DFT results

Crystal, Space group, lab value, Theory, Result
N8Rb3Si2W2, #115, -, r²SCAN, modulus of elasticity in shear 43 GPa; tensile modulus 116 GPa
P2S6Si, #146, -, r2SCAN+rVV10, modulus of elasticity in shear 20.8 GPa; tensile modulus 51.0 GPa; Poisson's ratio 0.23; mass density 2.54 g/cm3; hydrostatic bulk modulus 25.0 GPa; AU 5.7
TiPt4Zn2Ga, P4/mmm, -, r²SCAN, modulus of elasticity in shear 46.2 GPa; tensile modulus 129 GPa; Poisson's ratio 0.39; mass density 14.5 g/cm3; hydrostatic bulk modulus 199 GPa; AU 11
KMgI3, Pnma, -, r2SCAN+rVV10, modulus of elasticity in shear 11 GPa; tensile modulus 27 GPa
trisilicon tetranitride, #146, "Si3N4 (P63/m): Young's modulus = 310 GPa (ceramic, hot-pressed, >95% Si3N4); Si3N4 (phase not stated): shear modulus = 122 GPa (ceramic, hot-pressed, ultrasonic pulse)", r²SCAN, modulus of elasticity in shear 116 GPa; tensile modulus 285 GPa
MgMnO7P2, #14, -, r2SCAN+U, modulus of elasticity in shear 56.6 GPa; tensile modulus 146 GPa; Poisson's ratio 0.29; mass density 3.35 g/cm3; hydrostatic bulk modulus 116 GPa; AU 0.50
Ti4NiSb2, I4/mcm, -, r²SCAN, modulus of elasticity in shear 59.8 GPa; tensile modulus 149 GPa; Poisson's ratio 0.24; mass density 6.33 g/cm3; hydrostatic bulk modulus 95.5 GPa; AU 0.05
NH4Ni(HCO2)Cl2, #15, -, r2SCAN+U+rVV10, modulus of elasticity in shear 10.7 GPa; tensile modulus 28.5 GPa; Poisson's ratio 0.33; mass density 2.36 g/cm3; hydrostatic bulk modulus 20.4 GPa; AU 4.0
KAuF6, R-3m, -, r²SCAN, modulus of elasticity in shear 9.7 GPa; tensile modulus 25.4 GPa; Poisson's ratio 0.30; mass density 4.81 g/cm3; hydrostatic bulk modulus 21.7 GPa; AU 0.59
Co3Fe2, #12, -, r²SCAN, modulus of elasticity in shear 113 GPa; tensile modulus 284 GPa; Poisson's ratio 0.26; mass density 8.48 g/cm3; hydrostatic bulk modulus 198 GPa; AU 0.61
Sc5TiCu4, P4/mmm, -, r²SCAN, modulus of elasticity in shear 41.2 GPa; tensile modulus 107 GPa; Poisson's ratio 0.29; mass density 4.91 g/cm3; hydrostatic bulk modulus 86.8 GPa; AU 0.13
C10H20MnO12, #2, -, r2SCAN+U+rVV10, modulus of elasticity in shear 10.3 GPa; tensile modulus 27.1 GPa; Poisson's ratio 0.32; mass density 1.77 g/cm3; hydrostatic bulk modulus 21.0 GPa; AU 5.0